Ir7Co3Fe2 (space group Cmmm) / HSE06 hybrid DFT / cell volume V (24 atoms): 324.6 Å³